{"compound": "rhombohedral cobalt titanium fluoride (CoTiF6)", "space_group": "R-3", "method": "r2SCAN+U", "largest spin moment within a sphere [μB]": 2.66}
{"compound": "monoclinic rubidium potassium ruthenium oxide (Rb2K2RuO4)", "space_group": "C2/m", "method": "DFT-r2SCAN", "largest spin moment within a sphere [μB]": 0.99}
{"compound": "monoclinic copper magnesium tungsten oxide (CuMg2WO6)", "space_group": "P21/c", "method": "r2SCAN+U", "largest spin moment within a sphere [μB]": 0.68, "best other order less best altermagnet [meV per magnetic atom]": -7.5}
{"compound": "monoclinic sodium silver fluoride (Na3AgF7)", "space_group": "Cm", "method": "DFT-r2SCAN", "largest spin moment within a sphere [μB]": 0.40}
{"compound": "tetragonal Ti2VFe intermetallic", "space_group": "P4/mmm", "method": "DFT-r2SCAN", "largest spin moment within a sphere [μB]": 1.95}
{"compound": "monoclinic MnSn2O2Br2", "space_group": "C2/m", "method": "r2SCAN+U+rVV10", "largest spin moment within a sphere [μB]": 4.15}
{"compound": "monoclinic barium copper chromium selenide (BaCuCrSe3)", "space_group": "P21/m", "method": "DFT-r2SCAN", "largest spin moment within a sphere [μB]": 2.96}
{"compound": "monoclinic V2Cr4Ge3C3", "space_group": "C2/c", "method": "DFT-r2SCAN", "largest spin moment within a sphere [μB]": 1.50, "best other order less best altermagnet [meV per magnetic atom]": -3.7}
{"compound": "gamma-manganese sulfide", "method": "DFT-r2SCAN", "largest spin moment within a sphere [μB]": 4.14, "best other order less best altermagnet [meV per magnetic atom]": -50, "experiment": "ordered moment 5 μB (wurtzite, for Mn)"}
{"compound": "tetragonal sodium plutonium fluoride (NaPuF4)", "space_group": "P4/mmm", "method": "r2SCAN+U", "largest spin moment within a sphere [μB]": 4.45}
{"compound": "Tl3Bi2PuTe6", "space_group": "C2/m", "method": "r2SCAN+rVV10", "largest spin moment within a sphere [μB]": 4.99}
{"compound": "hexagonal Y4MnOS6", "space_group": "P63mc", "method": "DFT-r2SCAN", "largest spin moment within a sphere [μB]": 4.21, "mean spin splitting in the top 1 eV of filled states [eV]": 0.011, "mean spin splitting in the bottom 1 eV of empty states [eV]": 0.010, "best other order less best altermagnet [meV per magnetic atom]": -0.1}
{"compound": "monoclinic barium americium ruthenium oxide (Ba4AmRu3O12)", "space_group": "C2/m", "method": "DFT-r2SCAN", "largest spin moment within a sphere [μB]": 4.81}
{"compound": "tetragonal manganese nickel zinc nitride (Mn2NiZnN)", "space_group": "P4/mmm", "method": "DFT-r2SCAN", "largest spin moment within a sphere [μB]": 2.99, "best other order less best altermagnet [meV per magnetic atom]": -48}
{"compound": "orthorhombic lithium iron molybdenum oxide (Li2Fe2Mo3O12)", "space_group": "Pbcn", "method": "r2SCAN+U", "largest spin moment within a sphere [μB]": 3.42, "mean spin splitting in the top 1 eV of filled states [eV]": 0.000, "mean spin splitting in the bottom 1 eV of empty states [eV]": 0.008, "best other order less best altermagnet [meV per magnetic atom]": 0.1}
{"compound": "tetragonal barium copper cadmium fluoride (BaCu2CdF8)", "space_group": "I422", "method": "r2SCAN+U", "largest spin moment within a sphere [μB]": 0.78, "best other order less best altermagnet [meV per magnetic atom]": -1.0}